Computed values

[r2SCAN] tetragonal Sc₂MnPd (space group #123): magnetic moment per atom = 0.83 μ_B/atom
[r²SCAN+rVV10 with HSE06 band edges] MgCl₂(0001) (P3̄m1)/CuAlS₂(101) (I4̄2d) heterojunction: ΔEv (MgCl₂ relative to CuAlS₂) = -2.77 eV, ΔEc (MgCl₂ relative to CuAlS₂) = 1.10 eV
[HSE06] TiNiSi-type MnCoGe, (001) slab, film 10.5 angstroms in thickness: density of states N(E) averaged over approximately EF ± 0.2 eV = 0.295 states/eV per atom, spin polarisation in the vicinity of the Fermi level = 21.20 %, largest on-site spin moment = 3.922 μ_B
[vdW-DF-cx] monoclinic Ta₅C₂N₃ (space group #8), Zr replacing Ta (site 5 of 5), sublattice concentration 1/15 (remark: doubtful: it includes the strain energy of another functional's geometry): substitution energy E_sub = 0.28 eV
[r²SCAN+rVV10] ML PtS₂/Ni(100) interface: work of adhesion W_adh for rigid separation = 2.116 J m-2, height of the monolayer above the substrate surface = 1.866 Å, WF of the contact = 5.068 eV, sheet-induced vacuum level shift = 0.279 eV
[r²SCAN+rVV10 with HSE06 band edges] MoTe₂(0001) (P6₃/mmc)/PbSe(100) (Fm3̄m) heterojunction: ΔEv (MoTe₂ relative to PbSe) = -0.627 eV
[r²SCAN+rVV10] hexagonal TlMo₃Te₃ (space group #176), (101̄0) slab: γ_surf = 0.28 J m-2
[r2SCAN] orthorhombic LaAgO₃ (space group #57): G = 49.5 GPa, Young's modulus = 129 GPa, Poisson's ratio ν = 0.31, density ρ = 6.53 g/cm³, modulus of hydrostatic compression = 109 GPa, elastic anisotropy (universal index) = 0.48